First-principles data

The Sb vacancy in FeSbSe in P21/c was studied in r²SCAN with HSE06 band edges (remark: further charges may be stable), where its transition level above valence band (+2/0) equals 0.65 eV, its transition level below conduction band (+2/0) equals 0.52 eV, its transition level above valence band (0/-2) equals 0.78 eV and its transition level below conduction band (0/-2) equals 0.39 eV.